Calculated properties

Mg3Zr2 [R-3m] by r²SCAN => n(Zr 4d) per atom summed over filled states 3.2, centre of gravity of the occupied Zr 4d states with respect to the Fermi energy -1.50 eV
Ca2PdCu [Fm-3m] by r²SCAN => CIELAB lightness L* 86, a* (CIELAB colour) 2, CIE b* 15, CIE 1976 a,b chroma 16
LiNbO3(11-20)/ZnSnF6(11-20) heterointerface by r²SCAN+rVV10 with HSE06 band edges => valence-band edge of LiNbO3 above that of ZnSnF6 1.57 eV, conduction-band edge of LiNbO3 above that of ZnSnF6 0.28 eV
CaSc2O4 [Cmcm], La on Ca's site, in the growth that favours it most by r²SCAN with HSE06 band edges (remark: further charges may be stable) => ΔHf (EF = E_VBM + Eg/2) -1.75 eV